HgZn₅S₆ [C222] / GGA-PBEsol / unit cell volume (Z = 2): 482.9 Å³
KEuSiS₄ [P2₁] / optB86b-vdW / cell volume V (14 atoms): 345.7 Å³
TiTaWPt [F4̄3m] / GGA-PBEsol / unit cell volume: 253.5 Å³ / number of atoms in the cell: 16 / volume per atom: 15.84 Å³
Tb₂SnI₂ [R3̄m] / vdW-DF3-opt2 / volume of the unit cell (hexagonal axes): 513.6 Å³ / number of atoms in the cell: 15 / volume per atom: 34.24 Å³
Si₂GeO₆ [C222] / r²SCAN / unit cell volume (18 atoms): 260.7 Å³
Rb2GeO3 [P21/c] / r²SCAN / unit cell volume (Z = 12): 1441 Å³ / volume per atom: 20.01 Å³
pyrite-type PbO₂ [Pa3̄] / GGA-PBEsol / conventional cell volume: 155.4 Å³ / number of atoms in the cell: 12
SiGe₃C₄ [Amm2] / GGA-PBEsol / unit-cell volume (16 atoms): 192.7 Å³